{"formula": "MgZrN2", "sg": "R-3m", "xc": "r2SCAN+rVV10", "volume of the conventional unit cell (hexagonal axes) [Å³]": 136.8, "number of formula units Z": 3, "volume per atom [Å³]": 11.40}
{"formula": "scacchite (MnCl2)", "sg": "R-3m", "xc": "DFT-LDA", "remark": "not the ground state", "volume of the conventional unit cell (hexagonal axes) [Å³]": 186.4, "number of formula units Z": 3}
{"formula": "lithium zinc manganese oxide LiZn2Mn3O8", "sg": "C2/m, No. 12", "xc": "r2SCAN+U", "conventional cell volume (28 atoms) [Å³]": 280.8, "volume per atom [Å³]": 10.03}
{"formula": "RbAgSnBi2", "sg": "P2", "xc": "r²SCAN", "volume of the unit cell (Z = 16) [Å³]": 2644}
{"formula": "LaMoO4", "sg": "I41/amd", "xc": "GGA-PBEsol", "volume of the conventional unit cell [Å³]": 381.7, "number of formula units Z": 4, "volume per atom [Å³]": 15.91}
{"formula": "Zr6C4NO", "sg": "C2/m", "xc": "r²SCAN", "conventional cell volume (Z = 2) [Å³]": 306.3}
{"formula": "vanadium tungsten arsenide VWAs4", "sg": "Cm, No. 8", "xc": "r²SCAN", "unit cell volume [Å³]": 199.1, "number of atoms in the cell": 12}
{"formula": "defect pyrochlore TlNbO3", "xc": "r²SCAN", "volume of the conventional unit cell [Å³]": 1215, "number of atoms in the cell": 80}